DFT results

Calculations on K2ZnCdAs2 (space group P-4m2) with r2SCAN meta-GGA yield a unit cell volume of 156.0 Å³ and a number of formula units Z of 1.
With GGA-PBEsol, we obtain for rock-salt stannous telluride (space group Fm3̄m, #225) a unit cell volume (Z = 4) of 248.6 Å³.
With r2SCAN meta-GGA, we obtain for Hf₈C₅ (space group R3̄m, #166) a unit cell volume (hexagonal axes) of 591.5 Å³, a number of formula units Z of 3 and a volume per atom of 15.17 Å³.
Calculations on CH₂B₃N₃ (space group Pmm2, #25) with r2SCAN+rVV10 yield a unit cell volume (18 atoms) of 146.7 Å³.
Calculations on CuCdGaS₃ (space group P4̄, #81) with r2SCAN+rVV10 yield a unit cell volume (Z = 4) of 489.8 Å³ and a volume per atom of 20.41 Å³.
Calculations on cubic perovskite SrNbO₃ with DFT-LDA yield a unit cell volume (Z = 1) of 63.77 Å³ and a volume per atom of 12.75 Å³.
Calculations on KAlS₂ (space group P4̄3m, #215) with r2SCAN meta-GGA yield a unit cell volume (Z = 4) of 507.2 Å³ and a volume per atom of 31.70 Å³.
With r2SCAN meta-GGA, we obtain for Ba₃SnRe₂O₉ (space group P4/mmm, #123) a unit cell volume of 202.7 Å³ and a number of atoms in the cell of 15.
Calculations on Ti₂Pd₂Sn (space group R3̄m, #166) with MACE-MPA-0 (machine-learned potential) yield a unit cell volume (hexagonal axes, 15 atoms) of 249.7 Å³ and a volume per atom of 16.65 Å³.
With SevenNet-0 (machine-learned potential), we obtain for ScTi₂FeO₆ (space group R3, #146) a unit cell volume (hexagonal axes, Z = 3) of 330.2 Å³.
With GGA-PBEsol, we obtain for Pb₂SnTiO₆ (space group P4mm, #99) a unit cell volume of 130.3 Å³ and a number of atoms in the cell of 10.
Calculations on gamma-Nb₄N₃ with GGA-PBEsol yield a unit cell volume (Z = 2) of 163.1 Å³ and a volume per atom of 11.65 Å³.
Calculations on Sc₂TeSe (space group P6̄m2, #187) with GGA-PBEsol yield a unit cell volume (4 atoms) of 88.53 Å³.
With r2SCAN meta-GGA, we obtain for BaCa₂O₃ (space group P3̄m1, #164) a unit cell volume (Z = 1) of 96.24 Å³ and a volume per atom of 16.04 Å³.
With HSE06+D3, we obtain for NiZrSe₅ (space group P2₁/m, #11) a unit cell volume of 288.5 Å³, a number of atoms in the cell of 14 and a volume per atom of 20.61 Å³.
With r2SCAN meta-GGA, we obtain for Ca₂USb₂O₁₀ (space group C2/m, #12) a unit cell volume (30 atoms) of 420.9 Å³.